DFT results

formula & symmetry & functional & result \\
\hline
WSi2 & Fm-3m & MACE-MPA-0 (machine-learned potential) & unit cell volume 195.4 Å³; number of atoms in the cell 12; volume per atom 16.28 Å³ \\
Mg10N & C2/m & r2SCAN & unit cell volume 449.0 Å³; number of formula units Z 2 \\